We ran Meep, on r²SCAN+rVV10 on BiNiSe (space group P213) and found that its wire grid polarizer contrast ratio at 193 nm is 19.4 dB and its TM transmittance of the wire-grid polarizer at 193 nm is 29 %.

We ran r²SCAN + SOC on CdF2·2H2O (space group C2/m) and found that its valence-band spin splitting is 0.00 meV, its spin-splitting coefficient αVB is 0.00 eV Å, its spin splitting of the conduction band is 0.00 meV and its conduction-band spin-splitting coefficient α is 0.00 eV Å.

When LuBr3 (R-3) is measured, the density is 5.17 g/cm³ (rhombohedral). When LuBr3 (lutetium bromide) (space group R-3) is calculated with r²SCAN+rVV10, the E_hull is 0.0 meV atom⁻¹, the energy of cohesion is 4.32 eV atom⁻¹ and the mass per unit volume is 5.31 g/cm^3.

We ran r²SCAN+rVV10 on Pd(AsF6)2 (space group P-1) and found that its ratio of bulk modulus to shear modulus is 2.12, its longitudinal sound velocity is 2.86 km/s, its transverse acoustic velocity is 1.54 km/s, its average acoustic velocity is 1.72 km/s, its ΘD is 219 K and its amorphous limit of the lattice thermal conductivity is 0.61 W/(m K).